Calculated properties

Na<sub>4</sub>UO<sub>5</sub> (sodium uranium oxide) [I4/m] (+2.25% axial strain along [001] at fixed cross-section) was studied in GGA-PBEsol, where its frequency of the lowest Γ-point optical mode (negative values denote imaginary frequencies) equals 108.4 cm-1, its one-third of the trace of the high-frequency dielectric tensor equals 3.490, its long-wavelength refractive index n<sub>∞</sub> averaged over polarisation directions equals 1.868 and its birefringence (n<sub>e</sub> − n<sub>o</sub>) equals 0.109.
Within GGA-PBEsol, the La-In-Al compound LaInAl<sub>3</sub> [I4mm] is found to have an out-of-plane (c-axis) ρλ product of 11.23 10⁻¹⁶ Ω m².
ordered PtS<sub>0.8</sub>Se<sub>1.2</sub> [P-3m1] was studied in HISS, where its theoretical maximum gap around the Fermi energy equals 0.639 eV and its theoretical E<sub>LUMO</sub> − E<sub>HOMO</sub> equals 0.639 eV.
Within rVV10, RnF<sub>3</sub> [P2<sub>1</sub>/c] is found to have a conduction-band effective mass of 1.32 m_0.
Within r²SCAN+rVV10, HgTaSe<sub>2</sub> (mercury tantalum selenide) [P-6m2] is found to have an atomic volume of 25.2 Å³ per atom.
YCuSn [P4/nmm] was studied in HISS+SOC, where its theoretical band gap equals 0.00 eV.
Tb<sub>3</sub>MnB<sub>7</sub> (terbium manganese boride) [Cmcm] was studied in r²SCAN (remark: 4f moments left out), where its normalized volume derivative of the magnetic moment, (V/M)(dM/dV) equals 2.82 and its B equals 162 GPa.
Within GGA-PBEsol, the Zr-Ni-Zn-Al compound Zr<sub>2</sub>Ni<sub>4</sub>ZnAl [P-3m1] is found to have a frequency of the lowest Γ-point optical mode (negative values denote imaginary frequencies) of 109.8 cm-1.
Within r²SCAN+U, NaTiSi2O6 [P-1] is found to have a distance to the convex hull of 0.0 meV per atom and a crystal density of 3.35 g/cm³.
Within optB88-vdW, the Y-Rh-Zn compound Y<sub>2</sub>Rh<sub>2</sub>Zn [C2/c] is found to have a mean density of states in a window of roughly ±0.2 eV centred on E<sub>F</sub> of 0.531 states/eV per atom.
Interstitial H in Ag2HfF6 [P-62m] was studied in DD-RSH-CAM, where its charge-state transition level (+1/−1) referenced to the VBM equals 5.45 eV and its charge-state transition level (+1/−1) under the CBM equals 1.80 eV.
La<sub>6</sub>SeCl<sub>8</sub> [R-3] was studied in r²SCAN+rVV10, where its ε<sub>1</sub> at 633 nm equals 2.3 and its imaginary part of the dielectric constant at a wavelength of 633 nm equals 8.9.
tantalum(IV) selenide [P6<sub>3</sub>mc] was studied in r²SCAN+rVV10, where its resistivity × MFP, worst axis equals 70.8 ×10⁻¹⁶ Ω m².
the Nb-V-Ni compound Nb<sub>2</sub>V<sub>3</sub>Ni [R-3m] was studied in r²SCAN, where its intraband plasma frequency equals 3.53 eV, its root mean square (RMS) electron velocity on the Fermi surface equals 2.55 ×10⁵ m/s, its ρ·λ equals 10.9 ×10⁻¹⁶ Ω m², its lowest free-carrier plasma energy equals 3.40 eV, its ħω_p (max) equals 3.60 eV and its electrical resistivity times electron mean free path (ρ·λ) for transport along the best axis equals 10.7 ×10⁻¹⁶ Ω m².
Within r²SCAN, the Y-Mg-Rh compound YMg<sub>3</sub>Rh<sub>8</sub> [R3m] is found to have a first-neighbor distance r(Rh–Rh) of 2.57 Å, a distance between the nearest magnesium and rhodium atoms of 2.93 Å and a distance between the nearest yttrium and rhodium atoms of 3.03 Å.
the La-Y-In compound La<sub>5</sub>YIn<sub>6</sub> [Immm] was studied in r²SCAN, where its La 5d electron count per atom (filled states) equals 2.2, its occupied La 5d band center relative to the Fermi level equals -1.77 eV, its La 4f electron count per atom (filled states) equals 0.1, its occupied La 4f band center relative to the Fermi level equals -1.02 eV, its Y 4d electron count per atom (filled states) equals 2.0 and its occupied Y 4d band center relative to the Fermi level equals -1.85 eV.